First-principles data

* calcium manganese oxide Ca3Mn2O6 (I4/mmm, No. 139): r2SCAN+U mean Ca Bader volume 11.8 Å³, mean Mn Bader volume 8.7 Å³, mean O Bader volume 13.5 Å³
* Sc5HfIn4 (P4/mmm): DFT (r2SCAN) mean Sc Bader volume 13.9 Å³, mean Hf Bader volume 32.4 Å³, mean In Bader volume 30.8 Å³